Computed values

Crystal, Space group, Method, Remark, Magnetic moment [μB/formula unit]
Sc9Zr4In11, Cmmm, r²SCAN, -, 0.00
H4CoO2BrCl, Cm, PBE, another spin order may be lower, 3.00
tetragonal Ag1 Be2 In1 Te4, I-4, r²SCAN, -, 0.00
hexagonal Cs1 F9 Mn2 Rb2, P63/mmc, PBE+U, another spin order may be lower, 7.99
orthorhombic Gd1 Mn12, Imm2, r²SCAN, -, 0.00
tetragonal Fe1 Nb2 Ta2, I4/mmm, PBEsol, doubtful: it relaxed to a cell whose proportions differ from the given one's by over 8%, 0.47
cubic Ag3 F18 Y4, I-43m, r²SCAN, the magnetic order is undecided, 1.0
tetragonal ScNb4C4H, I4/m, r²SCAN, -, 0.00